formula & space group & system & method & remark & result \\
\hline
O₇RaSi₂Zn₂ & Cmcm & - & r2SCAN meta-GGA & - & V_zz(Ra) 36.2 ×10²¹ V/m²; asymmetry parameter of the electric field gradient at Ra 0.32; V_zz(Zn) -1.47 ×10²¹ V/m²; asymmetry parameter of the electric field gradient at Zn 0.78; Zn quadrupolar coupling magnitude 4.33 MHz; maximum zinc nuclear quadrupole resonance (NQR) frequency 1.19 MHz \\
AuLi₃O₃ & P4₂/mnm & holes & HSE06+SOC & - & Seebeck coefficient at 900 K and a carrier concentration of 1e+18 cm⁻³ 772 uV/K; Seebeck coefficient at 900 K and a carrier concentration of 1e+19 cm⁻³ 574 uV/K; Seebeck coefficient at 900 K and a carrier concentration of 1e+20 cm⁻³ 376 uV/K; Seebeck coefficient at 900 K and a carrier concentration of 1e+21 cm⁻³ 183 uV/K \\
IrSn₆Sr₂ & Amm2 & - & r2SCAN meta-GGA & - & Bader volume averaged over Sr sites 20.4 Å3; Bader volume averaged over Ir sites 27.7 Å3; Bader volume averaged over Sn sites 31.9 Å3 \\
TiMo3N4 & Pm-3m & - & r2SCAN meta-GGA & - & Ti 3d electron count per atom (filled states) 2.5; centre of gravity of the occupied Ti 3d states with respect to the Fermi energy -3.94 eV; Mo 4d electron count per atom (filled states) 4.5; centre of gravity of the occupied Mo 4d states with respect to the Fermi energy -4.07 eV; N 2p electron count per atom (filled states) 4.1; centre of gravity of the occupied N 2p states with respect to the Fermi energy -6.21 eV \\
hafnium triselenide (HfSe₃) & - & I(Se) defect (3-fold site) in a sheet, 1 in 48 & DFT-LDA & doubtful: it includes the strain energy of another functional's geometry & substitution energy -0.6 eV \\
La10Ga3Bi3 & P-62m & - & r2SCAN meta-GGA & - & volume 33 Å³/atom \\
vacancy-ordered double perovskite Cs₂I₆Pd & - & electrons as charge carriers & r²SCAN+SOC & The undoped crystal's own electrons and holes change the coefficient by 10 μV/K or more up to 10¹⁹ per cm³ at 300 K, up to 10²⁰ at 600 K and up to 10²⁰ at 900 K, and the second set's often at heavier doping and lower temperature too. Those values hang on the gap, and on giving electrons and holes the same relaxation time. r2SCAN usually makes a gap too narrow. HSE06 gives these bands a gap of 0.40 eV & Seebeck coefficient at 300 K and a carrier concentration of 1e+18 cm⁻³ -91 uV/K; Seebeck coefficient at 300 K and a carrier concentration of 1e+19 cm⁻³ -123 uV/K; Seebeck coefficient at 300 K and a carrier concentration of 1e+20 cm⁻³ -107 uV/K; Seebeck coefficient at 300 K and a carrier concentration of 1e+21 cm⁻³ -23 uV/K \\
BiEr₂Na₃Te₆ & C2/m & - & r²SCAN+rVV10 shifted to the HSE06 gap & 4f levels left out & calculated energy difference ΔE (absorption onset minus band gap) 0.24 eV; absorption threshold for vertical transitions at α = 10 μm⁻¹ 2.91 eV; direct-transition absorption coefficient α(589 nm) 0.00 per μm; ideal solar cell efficiency for a 0.5 μm thick absorber with direct absorption only 6.4 % \\
calcium selenite (CaSeO₃) & P2₁/c & - & r²SCAN+rVV10 & - & stiffness coefficient c11 25.2 GPa; stiffness coefficient c12 12.6 GPa; stiffness coefficient c13 18.4 GPa; stiffness coefficient c22 106 GPa; stiffness coefficient c23 25.8 GPa; stiffness coefficient c33 71.8 GPa \\
La₂Sb₄Sr₃ & Pnma & - & r2SCAN meta-GGA & - & total magnetic moment per atom 0.0 Bohr magnetons per atom \\
PdTe₄V & Cm & nanosheet, 2 layers & r²SCAN+D3(BJ) & - & cleaving energy 0.5 J/m2 \\
Ca2Mo3O8 & P-1 & - & r²SCAN+U & - & lowest zone-center optical phonon frequency 131 cm^-1 \\
Au₂CuGaSc₄ & R3̄m & - & r2SCAN meta-GGA & - & heat of formation -0.7 eV per atom \\
STe & P2₁2₁2₁ & - & r²SCAN+rVV10 & - & mean on-site interatomic force constant (IFC) for Te 113 N/m; mean on-site interatomic force constant (IFC) for S 107 N/m \\
alpha-cadmium sulfate & - & - & r2SCAN meta-GGA & - & pressure derivative of the band gap 53.8 meV/GPa; calculated ∂E_g/∂(ln V) -3.41 eV; calculated direct band gap deformation potential ∂E_g,dir/∂ln V -5.95 eV; incompressibility K 63.3 GPa \\
FeIrO4 & I41md & - & r²SCAN+U & - & density of states at the Fermi level with spin-orbit coupling 0.31 per eV per atom \\